* Ca2 Si1 (Fm3̄m, no. 225): DFT (r2SCAN) phonon cut-off frequency ν_max 292 1/cm, highest zone-centre LO frequency 292 1/cm, phonon band centre 176 1/cm, Debye temperature θD from the average phonon frequency 337 K, max. phononic bandgap width 0 1/cm, phonon zero-point energy EZP 32.7 meV atom⁻¹
* Ag3 F7 Hf1 (Cm, no. 8): DFT (r2SCAN) phonon cut-off frequency ν_max 559 1/cm, highest zone-centre LO frequency 559 1/cm
* CoGa2O4 (Imma): r²SCAN+U phonon cut-off frequency ν_max 714 1/cm, phonon band centre 372 1/cm, Debye temperature θD from the average phonon frequency 713 K, max. phononic bandgap width 0 1/cm, phonon zero-point energy EZP 69.1 meV atom⁻¹, mass-specific isochoric heat capacity at 298 K 0.502 J g⁻¹ K⁻¹
* CeSe2Br2 (C2/m): r²SCAN+rVV10 phonon cut-off frequency ν_max 317 1/cm, highest zone-centre LO frequency 314 1/cm, phonon band centre 117 1/cm, Debye temperature θD from the average phonon frequency 225 K, max. phononic bandgap width 103 1/cm, phonon zero-point energy EZP 21.8 meV atom⁻¹
* orthorhombic SrRuO₃: DFT (r2SCAN) (remark: may be too low, without LO-TO splitting) phonon cut-off frequency ν_max 627 1/cm
* Se4 V1 Y1 (P1̄, no. 2): r²SCAN+rVV10 phonon cut-off frequency ν_max 425 1/cm, highest zone-centre LO frequency 425 1/cm, phonon band centre 164 1/cm, Debye temperature θD from the average phonon frequency 314 K, max. phononic bandgap width 112 1/cm, phonon zero-point energy EZP 30.5 meV atom⁻¹
* Ba1 Cu1 La1 S3 (Pnma, no. 62): r²SCAN+rVV10 phonon cut-off frequency ν_max 308 1/cm, highest zone-centre LO frequency 308 1/cm, phonon band centre 164 1/cm, Debye temperature θD from the average phonon frequency 315 K, max. phononic bandgap width 29 1/cm, phonon zero-point energy EZP 30.5 meV atom⁻¹
* AgNO2 (Imm2): r²SCAN+rVV10 phonon cut-off frequency ν_max 1350 1/cm, highest zone-centre LO frequency 1350 1/cm
* BaZrWO6 (P-31c): DFT (r2SCAN) phonon cut-off frequency ν_max 794 1/cm, phonon band centre 346 1/cm, Debye temperature θD from the average phonon frequency 664 K, max. phononic bandgap width 70 1/cm, phonon zero-point energy EZP 64.3 meV atom⁻¹, mass-specific isochoric heat capacity at 298 K 0.338 J g⁻¹ K⁻¹
* Co5 Mn1 Se8 (F4̄3m, no. 216): DFT (r2SCAN) phonon cut-off frequency ν_max 291 1/cm, highest zone-centre LO frequency 289 1/cm, phonon band centre 194 1/cm, Debye temperature θD from the average phonon frequency 372 K, max. phononic bandgap width 11 1/cm, phonon zero-point energy EZP 36.1 meV atom⁻¹
* Ga1 Rh1 Ru1 Ti1 (F4̄3m, no. 216): DFT (r2SCAN) (remark: may be too low, without LO-TO splitting) phonon cut-off frequency ν_max 339 1/cm
* Mn2 Se4 W1 (P1, no. 1): DFT (r2SCAN) (remark: may be too low, without LO-TO splitting) phonon cut-off frequency ν_max 294 1/cm